We ran r2SCAN on Ta₂Si in I4/mcm, no. 140 and found that its B0 is 229 GPa. When C4H2N5O6Rb in Pc is calculated with r2SCAN+rVV10, the B0 is 23 GPa.